DFT results

Mo₄Fe₄GeSi₃ in Pmn2₁, orthorhombic; DFT (PBEsol); cell volume: 301.0 Å³; number of atoms in the cell: 24
Pt₉LiAg₂ in P3̄m1, trigonal; DFT (r2SCAN); cell volume: 183.0 Å³; number of formula units Z: 1
MgBe₂P₂ in P3̄m1, trigonal; hybrid DFT (HSE06); cell volume: 70.95 Å³; number of formula units Z: 1
HfNi2Rh in P4/mmm; DFT (r2SCAN); cell volume (Z = 1): 54.00 Å³
rock-salt YSb in Fm-3m; LAK; cell volume (8 atoms): 248.8 Å³; volume per atom: 31.10 Å³
InGaSb₄ in R3m, rhombohedral; r2SCAN+rVV10; cell volume (hexagonal axes): 562.0 Å³; number of formula units Z: 3
Ta₂VCo in Immm, orthorhombic; hybrid DFT (HSE06) (remark: doubtful); cell volume: 124.7 Å³; number of atoms in the cell: 8; volume per atom: 15.59 Å³
BaInGe in P3m1, trigonal; DFT (r2SCAN); cell volume: 95.25 Å³; number of atoms in the cell: 3
AlInO₃ in P6₃/mmc, hexagonal; PET-OMAD-S+D3(BJ) (machine-learned potential); cell volume: 107.7 Å³; number of atoms in the cell: 10; volume per atom: 10.77 Å³
Cs₂Tl₂HgSe₄ in P1̄, triclinic; r2SCAN+rVV10; cell volume: 312.1 Å³; number of atoms in the cell: 9
Ti3SnO8 in C222; DFT (PBEsol); cell volume (24 atoms): 288.1 Å³
ordered LiI₀.₂₅Cl₀.₇₅ in Pm3̄m, cubic; DFT (r2SCAN); cell volume (8 atoms): 157.9 Å³
perovskite KZnF₃ in Pm3̄m, cubic; DFT (PBEsol); cell volume: 66.83 Å³; number of atoms in the cell: 5
Ta₂OsIr₂NiZn₂ in C222, orthorhombic; DFT (PBEsol); cell volume (Z = 6): 686.1 Å³; volume per atom: 14.29 Å³
Mo2CoRh3Cu2 in C222; r2SCAN+rVV10; cell volume: 208.6 Å³; number of formula units Z: 2
Rb3BF6 in Fm-3m; DFT (PBE); cell volume (Z = 4): 653.2 Å³
LaNi₂Ge₂ in Fmmm, orthorhombic; DFT (PBEsol); cell volume (Z = 4): 337.7 Å³; volume per atom: 16.88 Å³
Au₄CuIn in C2/m, monoclinic; SOGGA; cell volume (Z = 2): 198.0 Å³
W₄S₃O₅ in Cm, monoclinic; MACE-MPA-0+D3(BJ) (machine-learned potential); cell volume: 440.5 Å³; number of formula units Z: 2
RuAsS in P21; PET-OMAD-S (machine-learned potential); cell volume (Z = 4): 191.6 Å³
VMnFeMg in F4̄3m, cubic; DFT (r2SCAN) (remark: doubtful); cell volume (Z = 4): 239.2 Å³; volume per atom: 14.95 Å³
Ag₂I₃ in R3̄c, rhombohedral; PET-MAD-S 1.6 (machine-learned potential); cell volume (hexagonal axes): 969.8 Å³; number of atoms in the cell: 30
RaSiCl₆ in R3̄, rhombohedral; PET-MAD-S 1.6 (machine-learned potential); cell volume (hexagonal axes): 606.6 Å³; number of atoms in the cell: 24
NaScMn₂O₆ in I4̄2m, tetragonal; MACE-MPA-0 (machine-learned potential) (remark: not the ground state); cell volume (Z = 2): 207.8 Å³; volume per atom: 10.39 Å³
Y₃Ir₃Al in Cmcm, orthorhombic; DFT (r2SCAN); cell volume: 577.6 Å³; number of formula units Z: 4; volume per atom: 20.63 Å³
In3GaPSb2As in Pmm2; DFT (PBEsol); cell volume (8 atoms): 232.8 Å³
Na₂CdGe₂Se₆ in Cc, monoclinic; r2SCAN0; cell volume: 1220 Å³; number of atoms in the cell: 44; volume per atom: 27.72 Å³
VF₃ in Pm3̄m, cubic; DFT (r2SCAN); cell volume: 57.11 Å³; number of formula units Z: 1
Zr₃AsN₃ in P6₃/mcm, hexagonal; DFT (r2SCAN); cell volume: 456.1 Å³; number of formula units Z: 4; volume per atom: 16.29 Å³
HfZr₂Ti₃Sn₃ in Amm2, orthorhombic; MACE-MPA-0 (machine-learned potential); cell volume (18 atoms): 372.4 Å³
PtS2 in P63mc; r2SCAN+D3(BJ); cell volume (6 atoms): 115.0 Å³
Hf2TiO6 in C2/c; DFT (r2SCAN); cell volume: 397.4 Å³; number of atoms in the cell: 36